- Ti4Ta2C5 (C2/m, #12): r2SCAN+rVV10 W_ad on Ni(111) (r²SCAN+rVV10) 3.46 J m⁻²